DFT results

[r2SCAN+rVV10 with HSE06 band edges] HgIn₄As₄Se [R3m, rhombohedral], N substitutional on Se, at the allowed chemical potentials that minimize its formation energy: formation energy with Fermi level in mid gap = 3.47 eV
[r2SCAN and r2SCAN+rVV10] Ba₂SrAl₂As₄ [C2/m, monoclinic]: highest polar longitudinal frequency = 376 cm-1
[r2SCAN] C15 ZrV2 [Fd-3m]: density = 6.28 g/cm³; vs lab value: density 6.4 g/cm³
[r2SCAN+rVV10 with HSE06 band edges] Sn (110) (I4₁/amd)/LaYO₃ (001) (Pnma) stack (remark: this method failed a lab check: a barrier's change between two metals on one substrate): electron barrier = 3.45 eV, hole barrier = 2.91 eV
[r2SCAN+rVV10] P63/mmc Ti3SiC2(0001) on I4122 CdAs2(100): shortest distance across = 2.50 Å, interface dipole = 1.11 eV
[r2SCAN] Mg3Hf2TiN6 [C2/m]: hole mass (at 24° from [101]) = 0.45 m_e, hole mass (along b) = 0.53 m_e, hole mass (at 18° from [10−1]) = 1.8 m_e
[r2SCAN+U] cubic perovskite strontium nickelate: mean Bader basin volume (Sr) = 15.0 Å³, mean Bader basin volume (Ni) = 7.0 Å³, mean Bader basin volume (O) = 11.4 Å³
[r2SCAN] Ca2Pt3As [R-3m]: permittivity at 633 nm (ε1) = -7.7, permittivity at 633 nm (ε2) = 13
[r2SCAN+U] RbIn2UBr6 [R3]: formation energy = -1.41 eV/atom
[r2SCAN] Pd₃Ga [Cmcm, orthorhombic]: formation energy = -0.49 eV/atom
[r2SCAN+rVV10] Imma BaAg2(011) on P21/m ZrTe3(001): work of separation = 1.19 J/m², shortest distance across = 3.18 Å, contact potential = -2.66 eV
[r2SCAN] CaY₃Ag₂ [Pmc2₁, orthorhombic]: resistivity times mean free path along worst axis = 54.7 ×10⁻¹⁶ Ω m²
[r2SCAN with hybrid band edges] amorphous Si0.5Zr0.5O1.71N0.19 on 4H-SiC (remark: a learned potential made the glass): hole barrier = 1.624 eV
[r2SCAN] Ca2Ir2Zn [Immm]: log moment slope with log volume = 2.59, hydrostatic bulk modulus = 90.5 GPa
[HSE06] A-lanthanum sesquioxide, Si substitutional on La neighboring a Si substitutional on La (remark: shallow levels aren't counted): highest stable charge = 3 e
[r2SCAN] GaGeO₃ [P-31m, trigonal]: mean Bader charge (Ga) = 2.04 e, mean Bader charge (Ge) = 1.88 e, mean Bader charge (O) = -1.31 e